Computed values

## BaTi2O5 (BT2) [Pnma], V_{O} center, Wyck. 4c, x/a = 0.27, y/b = 0.25, z/c = 0.72
r2SCAN with HSE06 band edges results
remark: further charges may be stable
zero-phonon line (ZPL) for hole capture at q = +1: 3.72 eV
reorganisation energy λ for hole capture by a centre of charge +1: 0.74 eV
average vibrational quantum for hole capture by a center of charge +1: 85 meV
HR factor S, lower limit (h⁺ capture, charge state +1): 8.7
classical nonradiative hole-trapping barrier (defect charge +1 before capture): 3.02 eV
peak emission energy Eem for hole capture at charge +1 (if radiative): 2.98 eV

## ZrOS (zirconium oxide sulfide) [P213], V_{S} center
r2SCAN with HSE06 band edges results
remark: further charges may be stable
zero-phonon line (ZPL) for hole capture at q = +1: 2.15 eV
reorganisation energy λ for hole capture by a centre of charge +1: 0.65 eV
average vibrational quantum for hole capture by a center of charge +1: 42 meV
HR factor S, lower limit (h⁺ capture, charge state +1): 15.4
classical nonradiative hole-trapping barrier (defect charge +1 before capture): 0.85 eV
peak emission energy Eem for hole capture at charge +1 (if radiative): 1.49 eV

## ZrSiO4 [I41/amd], Nb on Zr's site
HSE06 hybrid DFT results
zero-phonon line (ZPL) for hole capture at q = 0: 3.60 eV
reorganisation energy λ for hole capture by a centre of charge 0: 0.90 eV
average vibrational quantum for hole capture by a center of charge 0: 96 meV
HR factor S, lower limit (h⁺ capture, charge state 0): 9.4
classical nonradiative hole-trapping barrier (defect charge 0 before capture): 2.02 eV
peak emission energy Eem for hole capture at charge 0 (if radiative): 2.70 eV

## cubic yttrium(III) oxide [Ia-3], F_{O} center
DD-RSH-CAM results
remark: further charges may be stable
zero-phonon line (ZPL) for hole capture at q = 0: 6.09 eV
reorganisation energy λ for hole capture by a centre of charge 0: 1.25 eV
average vibrational quantum for hole capture by a center of charge 0: 52 meV
HR factor S, lower limit (h⁺ capture, charge state 0): 24.2
classical nonradiative hole-trapping barrier (defect charge 0 before capture): 4.72 eV
peak emission energy Eem for hole capture at charge 0 (if radiative): 4.85 eV

## Al1 Cd1 Cu1 Te3 [Cm], H_{i} center
r2SCAN+rVV10 with HSE06 band edges results
zero-phonon energy for electron capture at a centre of charge +1: 0.81 eV
structural relaxation energy after a defect of charge +1 captures an electron: 0.99 eV
average phonon energy for electron capture in charge state +1: 45 meV
classical barrier for nonradiative electron capture in the +1 charge state: 0.01 eV

## O6 Pb1 Ti2 [C2/m], O_{i} center
r2SCAN with HSE06 band edges results
zero-phonon line (ZPL) for hole capture at q = +2: 1.17 eV
reorganisation energy λ for hole capture by a centre of charge +2: 0.81 eV
average vibrational quantum for hole capture by a center of charge +2: 48 meV
HR factor S, lower limit (h⁺ capture, charge state +2): 16.7
classical nonradiative hole-trapping barrier (defect charge +2 before capture): 0.04 eV

## AsS2 [P21], As vacancy, site 2a at 0.27 0.28 0.94
r2SCAN+rVV10 with HSE06 band edges results
remark: From another starting structure this defect rearranged the whole cell, so a lower form exists, its energies are upper limits, and its levels may be wrong
zero-phonon energy for electron capture at a centre of charge 0: 1.13 eV
structural relaxation energy after a defect of charge 0 captures an electron: 0.56 eV
average phonon energy for electron capture in charge state 0: 25 meV
lower bound to the Huang-Rhys S factor for electron capture at a centre in charge state 0: 22.2
classical barrier for nonradiative electron capture in the 0 charge state: 0.14 eV
luminescence band maximum for radiative capture of an electron by the defect with charge 0: 0.57 eV

## K1 Nb1 S2 [P63/mmc], V_{S} center
r2SCAN with HSE06 band edges results
zero-phonon line (ZPL) for hole capture at q = -1: 1.01 eV
reorganisation energy λ for hole capture by a centre of charge -1: 0.09 eV
average vibrational quantum for hole capture by a center of charge -1: 29 meV
HR factor S, lower limit (h⁺ capture, charge state -1): 3.3
classical nonradiative hole-trapping barrier (defect charge -1 before capture): 2.22 eV
peak emission energy Eem for hole capture at charge -1 (if radiative): 0.92 eV

## BaS2O7 [P-1], N on O's site, site 2i at 0.17 0.52 0.83
r2SCAN with HSE06 band edges results
zero-phonon energy for electron capture at a centre of charge 0: 4.51 eV
structural relaxation energy after a defect of charge 0 captures an electron: 1.59 eV
average phonon energy for electron capture in charge state 0: 85 meV
classical barrier for nonradiative electron capture in the 0 charge state: 1.34 eV
luminescence band maximum for radiative capture of an electron by the defect with charge 0: 2.92 eV
full width at half maximum of the emission band at 300 K for electron capture at charge 0: 0.90 eV

## B2 O4 Pd1 [I-42d], S_{O} center, 16e site (0.07, 0.66, 0.25)
r2SCAN with HSE06 band edges results
zero-phonon energy for electron capture at a centre of charge +1: 1.88 eV
structural relaxation energy after a defect of charge +1 captures an electron: 0.32 eV
average phonon energy for electron capture in charge state +1: 95 meV
lower bound to the Huang-Rhys S factor for electron capture at a centre in charge state +1: 3.4
classical barrier for nonradiative electron capture in the +1 charge state: 1.89 eV
luminescence band maximum for radiative capture of an electron by the defect with charge +1: 1.56 eV

## antifluorite disodium sulfide [Fm-3m], V_{Na} center
r2SCAN with HSE06 band edges results
remark: further charges may be stable
zero-phonon energy for electron capture at a centre of charge 0: 2.23 eV
structural relaxation energy after a defect of charge 0 captures an electron: 0.63 eV
average phonon energy for electron capture in charge state 0: 27 meV
lower bound to the Huang-Rhys S factor for electron capture at a centre in charge state 0: 23.5
classical barrier for nonradiative electron capture in the 0 charge state: 1.00 eV
luminescence band maximum for radiative capture of an electron by the defect with charge 0: 1.59 eV

## Bi10O12(SeO4)3 [C2], Bi vacancy, site 4c at 0.24 0.5 0.82
r2SCAN with HSE06 band edges results
zero-phonon energy for electron capture at a centre of charge +1: 2.18 eV
structural relaxation energy after a defect of charge +1 captures an electron: 1.43 eV
average phonon energy for electron capture in charge state +1: 83 meV
classical barrier for nonradiative electron capture in the +1 charge state: 0.10 eV